Ti3N (space group R-3m) | r2SCAN | largest atomic magnetic moment 0.43 μB | volume magnetization μ_0M 0.00 T | absolute DOS spin polarization at E_F 0.00 % | ferromagnetic stabilization energy relative to the lowest competing magnetic order -6 meV per magnetic atom
ZrFeGe2 (space group #55) | r2SCAN | largest atomic magnetic moment 2.56 μB | volume magnetization μ_0M 0.00 T | absolute DOS spin polarization at E_F 0.00 % | ferromagnetic stabilization energy relative to the lowest competing magnetic order -30 meV per magnetic atom